Calculated properties

[r²SCAN] monoclinic As2H4NO7Sc in P21/c: field gradient Vzz (N) = -0.50 ×10²¹ V/m², field gradient's asymmetry (N) = 0.66, quadrupole coupling size (N) = 0.247 MHz, highest NQR line (N) = 0.226 MHz, field gradient Vzz (Sc) = 1.34 ×10²¹ V/m², field gradient's asymmetry (Sc) = 0.44
[mBEEF] rhombohedral ordered Mg0.5Zn0.5O in R-3m, +5.4% shear strain between [0001] and [11-20]: calculated band gap = 3.33 eV; vs measured: Mg0.5Zn0.5O (alloy): band gap = 4.5 eV (film)
[r²SCAN] monoclinic Al3CaPd in P21/m: field gradient Vzz (Ca) = 2.57 ×10²¹ V/m², field gradient's asymmetry (Ca) = 0.02, quadrupole coupling size (Ca) = 2.54 MHz, highest NQR line (Ca) = 0.544 MHz, field gradient Vzz (Pd) = -2.59 ×10²¹ V/m², field gradient's asymmetry (Pd) = 0.75
[r²SCAN] triclinic Br6GaK in P1, -1% uniaxial strain along [001]: longest distance from K to its first shell of neighbours = 3.795 Å
[r²SCAN] Ca3Rh2Ge2 in Pbcm: formation energy = -0.81 eV per atom
[HSE06] monoclinic O6P2Pd in C2/c: calculated band gap = 3.90 eV
[rVV10] CuAlSe2 in R3m: lowest optical phonon at the zone centre (negative if imaginary) = 49.20 cm⁻¹, mean lattice thermal conductivity at 300 K = 3.533 W/(m K), mean lattice thermal conductivity at 300 K with a single isotope of each element = 3.573 W/(m K)
[MACE-MPA-0 (machine-learned potential)] tetragonal Au4FePdSb in P4/mmm (remark: not the ground state): shear modulus (Hill average) = 24.00 GPa, Young's modulus (Hill average) = 66.53 GPa, elastic constant C11 = 124.2 GPa, elastic constant C12 = 78.31 GPa, elastic constant C13 = 87.44 GPa, elastic constant C33 = 120.5 GPa
[PBEsol] Ga3AlP4 in P-4m2, -0.75% biaxial strain in the (001) plane: volume = 20.0 Å³ per atom
[r2SCAN with HSE06 band edges] monoclinic GaAlO3 in C2/m, interstitial O: zero phonon line (hole capture at charge -2) = 3.07 eV, relaxation energy (hole capture at charge -2) = 1.68 eV, emission peak if radiative (hole capture at charge -2) = 1.39 eV, emission width at 300 K (hole capture at charge -2) = 0.74 eV
[r2SCAN+rVV10 with HSE06 band edges] triclinic P4Pr3Rb3S16 in P-1, hydrogen interstitial (remark: 4f levels left out): transition level above valence band (+1/-1) = 1.98 eV, transition level below conduction band (+1/-1) = 1.29 eV
[r2SCAN and r2SCAN+rVV10] monoclinic Bi2O10Te2W in C2/c: highest polar longitudinal frequency = 899 cm-1
[r²SCAN] MgNi6Ga6 in Immm (remark: the magnetic order is undecided): magnetic moment = 0.05 μB per atom
[r²SCAN] tetragonal Ga4RhSc5 in P4/mmm: mean Bader charge (Sc) = 1.43 e, mean Bader charge (Rh) = -1.77 e, mean Bader charge (Ga) = -1.34 e
[r²SCAN] rhombohedral GaRu3Sc2 in R-3m: interband ε2 (0.5 eV) = 93, interband ε2 (0.75 eV) = 72, interband ε2 (1 eV) = 45, interband ε2 (1.25 eV) = 39, interband ε2 (1.5 eV) = 35, interband ε2 (2 eV) = 25
[r²SCAN] In3.833Sc2.167WO12 in R-3, chemically disordered alloy: mixing energy = 14.0 meV/atom, interaction parameter = 0.192 eV per shared site, density = 6.67 g/cm³, volume above Vegard's law = 0.2 %